Simulation summary

Calculations on Ta2Cu3Li3S8 [I222, No. 23] with r²SCAN + spin-orbit coupling yield a spin-splitting energy ΔE (VB) of 0.00 meV and a conduction-band spin splitting Δc of 11 meV.